Simulation summary

SevenNet-l3i5 (machine-learned potential) predicts that La2VCrO6 (space group P4/mmm) has a unit-cell volume of 123.1 Å³, a number of formula units Z of 1 and a volume per atom of 12.31 Å³.

PBEsol predicts that Be12Co (space group I4/mmm) has a unit cell volume of 206.8 Å³, a number of atoms in the cell of 26 and a volume per atom of 7.955 Å³.

PBEsol gives Sc4AuNi2Zn (space group R-3m) a volume of the conventional unit cell (hexagonal axes) of 405.6 Å³ and a number of atoms in the cell of 24.

r²SCAN predicts that BaAgP (space group P63/mmc) has a unit-cell volume (Z = 2) of 157.0 Å³.

r²SCAN gives Sn3Ge3N8 (space group Imm2) a conventional cell volume of 324.1 Å³ and a number of formula units Z of 2.

r2SCAN+rVV10 predicts that YMg3AsP2 (space group P63/mmc) has a conventional cell volume (Z = 2) of 329.8 Å³.

r2SCAN+rVV10 predicts that NiAs-type CoSb has a unit cell volume of 65.39 Å³, a number of atoms in the cell of 4 and a volume per atom of 16.35 Å³.

r²SCAN predicts that RuMoSi4 (space group P4/mmm) has a unit cell volume of 89.76 Å³ and a number of atoms in the cell of 6.